* BaNiRhSn₂ [I4̄m2]: r2SCAN energy above hull (E_hull) 75 meV per atom, cohesion energy 4.21 eV per atom, N(E_F) 0.70 per eV per atom, Sommerfeld constant without mass enhancement 8.30 mJ/(mol K²), theoretical density 7.40 g cm⁻³, formation energy per atom including spin-orbit coupling -0.484 eV per atom
* M′-type SmTaO₄: r2SCAN C_V at 50 K 19.2 J/(mol K), C_V at 100 K 49.8 J/(mol K), C_V at 200 K 91.8 J/(mol K), C_V at 298 K 114.0 J/(mol K), C_V at 600 K 138.6 J/(mol K), C_V at 1000 K 145.2 J/(mol K)
* Zr₅ZnSn₃ [P6₃/mcm]: r2SCAN energy above hull (E_hull) 0.0 meV per atom, cohesion energy 5.06 eV per atom, N(E_F) 0.67 per eV per atom, Sommerfeld constant without mass enhancement 14.22 mJ/(mol K²), theoretical density 7.60 g cm⁻³, formation energy per atom including spin-orbit coupling -0.645 eV per atom
* TiSbS₄ [P2/m]: r2SCAN+rVV10 energy above hull (E_hull) 54 meV per atom, cohesion energy 4.18 eV per atom, N(E_F) 0.39 per eV per atom, Sommerfeld constant without mass enhancement 5.52 mJ/(mol K²), theoretical density 3.80 g cm⁻³, formation energy per atom including spin-orbit coupling -0.840 eV per atom
* (100) Co₃Ni₈ surface [C2/m], film 7.5 angstroms in thickness: PBEsol+DMFT electronic specific heat coefficient C_el/T 307.9 mJ/(mol K²)
* GeTaTe4 [Cmc21]: r2SCAN+rVV10 energy above hull (E_hull) 53 meV per atom, cohesion energy 3.95 eV per atom, N(E_F) 0.49 per eV per atom, Sommerfeld constant without mass enhancement 6.96 mJ/(mol K²), theoretical density 7.47 g cm⁻³, formation energy per atom including spin-orbit coupling -0.207 eV per atom
* Ni₅GaP [P4/mmm], at the lattice parameters of Pd₅GaP: PBEsol+DMFT electronic specific heat coefficient C_el/T 7.721 mJ/(mol K²)
* Ni₃Al₅ [Cmmm]: PBEsol+DMFT electronic specific heat coefficient C_el/T 5.952 mJ/(mol K²)